monoclinic Bi3Zn2Ba4Sb (Cm, no. 8) | PBE | unit cell volume 766.1 Å³ | number of formula units Z 2
zinc-blende CdTe | PBE | unit-cell volume 289.8 Å³ | number of atoms in the cell 8
tetragonal ZrZnIr2 (I4/mmm, no. 139) | BLYP | volume of the unit cell (Z = 2) 132.2 Å³
orthorhombic Cu2AgPS4 (Pmn21, no. 31) | r2SCAN | volume of the unit cell (16 atoms) 295.5 Å³